DFT results

## CsNaGe2Br6 in No. 15
r2SCAN+rVV10 results
minimum germanium–bromine bond distance d_min: 2.45 Å
minimum sodium–bromine bond distance d_min: 2.86 Å
minimum cesium–bromine bond distance d_min: 3.57 Å

## C4H9CuNO3 in No. 14
r2SCAN+rVV10 results
minimum nitrogen–hydrogen bond distance d_min: 1.02 Å
minimum hydrogen–carbon bond distance d_min: 1.09 Å
minimum carbon–oxygen bond distance d_min: 1.24 Å
minimum copper–oxygen bond distance d_min: 1.94 Å

## YMg9Zn3 in No. 12
r2SCAN results
minimum magnesium–zinc bond distance d_min: 2.76 Å
shortest Zn–Zn distance: 2.76 Å
minimum yttrium–magnesium bond distance d_min: 3.43 Å

## BiMnRuO6 in No. 102
r2SCAN+U results
minimum ruthenium–oxygen bond distance d_min: 1.89 Å
minimum manganese–oxygen bond distance d_min: 1.93 Å
minimum bismuth–oxygen bond distance d_min: 2.16 Å